DFT results

[r2SCAN] Mg3Pt3Ga2 intermetallic in P63/mcm: absorption of a small sphere in water (400 to 700 nm) = 22 μm²/μm³, absorption of a small sphere in water (700 to 1350 nm) = 2.8 μm²/μm³
[r2SCAN] Ca5Mg2Al intermetallic in Pbam: absorption of a small sphere in water (400 to 700 nm) = 46 μm²/μm³, absorption of a small sphere in water (700 to 1350 nm) = 5.1 μm²/μm³
[r2SCAN] C15 PrMg2: absorption of a small sphere in water (400 to 700 nm) = 21 μm²/μm³, absorption of a small sphere in water (700 to 1350 nm) = 5.1 μm²/μm³
[r2SCAN] LaPd2Al9 intermetallic in I41/amd: absorption of a small sphere in water (400 to 700 nm) = 12 μm²/μm³, absorption of a small sphere in water (700 to 1350 nm) = 3.1 μm²/μm³
[r2SCAN] magnesium titanium nitride MgTi5N6 in C2/m: absorption of a small sphere in water (400 to 700 nm) = 34 μm²/μm³, absorption of a small sphere in water (700 to 1350 nm) = 4.8 μm²/μm³
[r2SCAN] RhPd2Ag intermetallic in R-3m: absorption of a small sphere in water (400 to 700 nm) = 15 μm²/μm³, absorption of a small sphere in water (700 to 1350 nm) = 3.4 μm²/μm³
[r2SCAN] calcium nickel zinc germanide Ca2NiZn3Ge4 in P-4m2: absorption of a small sphere in water (400 to 700 nm) = 17 μm²/μm³, absorption of a small sphere in water (700 to 1350 nm) = 5.5 μm²/μm³
[r2SCAN] InGa4Bi in P6/mmm: absorption of a small sphere in water (400 to 700 nm) = 6.7 μm²/μm³, absorption of a small sphere in water (700 to 1350 nm) = 2.0 μm²/μm³